Calculated properties

r²SCAN, harmonic predicts that Ti<sub>2</sub>AlN (space group P6<sub>3</sub>/mmc) has a highest lattice vibrational frequency from the r2SCAN meta-GGA of 623 1/cm, a r2SCAN frequency of the softest cell-doubling mode (imaginary shown as negative) of 67 1/cm, a r2SCAN ratio of the top to the bottom of the first phonon gap (1 if gapless) of 1.35 and a harmonic ρc_v(298 K) from r2SCAN of 2.491 MJ/(m³·K).